Q: What does PBEsol give for the molybdenum boride MoB2 in P63/mmc, No. 194 (remark: without LO-TO splitting)?
A: The ω_max(Γ) is 770 1/cm.